Within r²SCAN, La2Ge2Te [R-3m] is found to have a unit cell volume (hexagonal axes) of 424.8 Å³, a number of formula units Z of 3 and a volume per atom of 28.32 Å³.

Within PET-OMat-S (machine-learned potential), Ni5Pt2Fe2Mn [P4mm] is found to have a unit cell volume (10 atoms) of 123.4 Å³ and a volume per atom of 12.34 Å³.

Within r²SCAN, Na2NiMnO4 [Imma] is found to have a unit cell volume (32 atoms) of 314.9 Å³ and a volume per atom of 9.840 Å³.

Within r2SCAN+rVV10, CuNaBr4 [P21/c] is found to have a unit cell volume (Z = 2) of 320.8 Å³ and a volume per atom of 26.73 Å³.

InCuAu4 [C2/m] was studied in SOGGA, where its unit cell volume equals 198.0 Å³ and its number of formula units Z equals 2.

MoWS2Se2 [Cm] was studied in rVV10, where its unit cell volume equals 239.4 Å³, its number of atoms in the cell equals 12 and its volume per atom equals 19.95 Å³.

Within PET-OMAD-S (machine-learned potential), Cd5S2SeTe2 [Cm] is found to have a unit cell volume of 577.8 Å³, a number of atoms in the cell of 20 and a volume per atom of 28.89 Å³.

technetium (Tc) [Fm-3m] was studied in rev-vdW-DF2, where its unit cell volume (4 atoms) equals 57.49 Å³ and its volume per atom equals 14.37 Å³.

CaPdPO6 [P312] was studied in r2SCAN+rVV10, where its unit cell volume (9 atoms) equals 101.8 Å³.

In2K3Br5 [I4/mmm] was studied in r²SCAN, where its unit cell volume (20 atoms) equals 723.4 Å³.

PbNa2I4 [P2/m] was studied in r²SCAN, where its unit cell volume (7 atoms) equals 273.8 Å³.

Ga4Zn3PtSr2 [P-4m2] was studied in r²SCAN, where its unit cell volume equals 200.8 Å³ and its number of formula units Z equals 1.